According to r²SCAN, orthorhombic ScCu2Au (space group Pmmn) has a closest Cu–Au contact distance of 2.64 Å and a closest Sc–Cu contact distance of 2.76 Å. At the r²SCAN level, orthorhombic Li2CaRhF8 (space group Cmmm) shows a closest Rh–F contact distance of 1.88 Å, a closest Li–F contact distance of 1.90 Å and a closest Ca–F contact distance of 2.16 Å.